Simulation summary

MoRuSi in P-6m2 by r2SCAN+rVV10 → unit cell volume 41.56 Å³, number of formula units Z 1
Ti5W in Cmmm by PET-MAD-S 1.6 (machine-learned potential) → unit cell volume (12 atoms) 205.3 Å³, volume per atom 17.10 Å³
MnW in Cmmm by MACE-MPA-0 (machine-learned potential) → unit cell volume 55.93 Å³, number of formula units Z 2, volume per atom 13.98 Å³
H4MgCdO4 in C2/m by LDA+U → unit cell volume 165.8 Å³, number of formula units Z 2
C7H4N4S in P21/c by r2SCAN+rVV10 → unit cell volume 720.6 Å³, number of formula units Z 4
GePdRu in P4/nmm by PBEsol → unit cell volume 90.05 Å³, number of atoms in the cell 6
Cu2ZnGa2S5 in Cm by MACE-MPA-0 (machine-learned potential) → unit cell volume 389.2 Å³, number of formula units Z 2
Ag3AlBa3Cd2Ge6 in F222 by r2SCAN → unit cell volume 1410 Å³, number of formula units Z 4
CrV5 in Cmmm by PBEsol (remark: doubtful: it relaxed to a cell whose proportions differ from the given one's by over 8%) → unit cell volume 151.1 Å³, number of formula units Z 2, volume per atom 12.60 Å³
Al5CuTi4 in P-6m2 by PBEsol → unit cell volume (10 atoms) 156.1 Å³
AsBIn4P2Sb2 in Cm by r2SCAN+rVV10 → unit cell volume (20 atoms) 517.4 Å³, volume per atom 25.87 Å³
GaTiN2 in P3m1 by r2SCAN → unit cell volume (Z = 20) 842.4 Å³
Ag4AlInGa2S8 in C2/m by PBEsol → unit cell volume 663.0 Å³, number of formula units Z 2
Co2Ga5La in Immm by SOGGA → unit cell volume 259.3 Å³, number of atoms in the cell 16
AuTaO4 in Pbcm by r2SCAN → unit cell volume 307.9 Å³, number of atoms in the cell 24
NbNiGe in P4/nmm by LAK → unit cell volume (6 atoms) 88.73 Å³
MoSe6W2 in P63/mcm by r2SCAN+rVV10 → unit cell volume (Z = 2) 377.6 Å³
ScIr2Hf in Fm-3m by r2SCAN → unit cell volume 273.0 Å³, number of formula units Z 4, volume per atom 17.06 Å³
Ba3Ru2Sn7 in Cmmm by r2SCAN → unit cell volume (24 atoms) 689.3 Å³
CaGa2O4 in Pna21 by r2SCANh → unit cell volume (Z = 8) 725.2 Å³
H4InRb in I-4m2 by MACE-MPA-0+D3(BJ) (machine-learned potential) → unit cell volume 217.7 Å³, number of atoms in the cell 12
ordered Mg0.25Hg0.25Zn0.25Cd0.25Te in Cm by HSE06 → unit cell volume 533.4 Å³, number of atoms in the cell 16
Cu4RhZn in F-43m by optB86b-vdW → unit cell volume 302.4 Å³, number of formula units Z 4, volume per atom 12.60 Å³
K4P2Zn in R-3m by MACE-MPA-0 (machine-learned potential) → unit cell volume (hexagonal axes) 717.7 Å³, number of formula units Z 3
AlBaGe2In in P3m1 by HISS → unit cell volume (5 atoms) 132.7 Å³
GeNNa in P63mc by HSE06 → unit cell volume 85.50 Å³, number of atoms in the cell 6
In3GaTe2SeS in Cm by r2SCAN+D3(BJ) → unit cell volume 502.5 Å³, number of atoms in the cell 16
Cu2LaMgSi2 in P-3m1 by r2SCAN → unit cell volume 106.5 Å³, number of formula units Z 1
AgBaSb in P63/mmc by r2SCAN → unit cell volume 191.0 Å³, number of atoms in the cell 6, volume per atom 31.84 Å³
MnNi3Si4Sm4 in Pm by LDA → unit cell volume 197.4 Å³, number of formula units Z 1
LiTe2Ti in P-3m1 by MACE-MPA-0 (machine-learned potential) → unit cell volume 94.57 Å³, number of formula units Z 1
C3MoSi2 in P3m1 by WC → unit cell volume 66.82 Å³, number of formula units Z 1, volume per atom 11.14 Å³